First-principles data

DFT (r2SCAN) gives CoZn (C2221, orthorhombic) a unit cell volume (Z = 20) of 489.6 Å³. DFT (r2SCAN) predicts that Th4Pa3Ru3 (Cmcm, orthorhombic) has a cell volume (40 atoms) of 1043 Å³ and a volume per atom of 26.07 Å³. DFT-PBEsol predicts that BeZn2Se2Te (P3m1) has a volume of the unit cell (6 atoms) of 133.7 Å³. PET-MAD-S 1.6 (machine-learned potential) predicts that Li7Al3 (C2/m) has a cell volume of 327.6 Å³ and a number of atoms in the cell of 20. DFT-PBEsol predicts that indium sulfide (R-3c, rhombohedral) has a unit cell volume (hexagonal axes) of 658.9 Å³ and a number of atoms in the cell of 30. SG4 predicts that HfNiCuSi2 (I-4m2, tetragonal) has a cell volume V (Z = 2) of 135.2 Å³ and a volume per atom of 13.52 Å³. MACE-MPA-0 (machine-learned potential) gives Fe5B2Ga (I4/mcm, tetragonal) a unit cell volume (32 atoms) of 324.5 Å³ and a volume per atom of 10.14 Å³. DFT (r2SCAN) predicts that CoNi2Ga3 (P-3m1, trigonal) has a conventional cell volume of 71.82 Å³ and a number of formula units Z of 1. SCAN predicts that cubic lithium sulfide has a unit cell volume of 183.5 Å³, a number of atoms in the cell of 12 and a volume per atom of 15.29 Å³. DFT-PBEsol predicts that ZrTa3Pt2Ge4 (P-1, triclinic) has a unit cell volume of 330.8 Å³ and a number of atoms in the cell of 20. DFT (r2SCAN) gives Ho3NiBi3 (I-4m2, tetragonal) a volume of the conventional unit cell of 381.8 Å³ and a number of formula units Z of 2. BLYP gives half-Heusler MnPtSn (F-43m, cubic) a cell volume of 253.8 Å³ and a number of formula units Z of 4.